First-principles data

Bi2GeS4 (Pnma), (100) surface, ending in S over Ge, from the bulk band edges by r²SCAN+rVV10 → surface ionization energy 5.62 eV